Calculations on ZrZn7 [Fm-3m] with r2SCAN yield a unit cell volume (32 atoms) of 508.8 Å³ and a volume per atom of 15.90 Å³.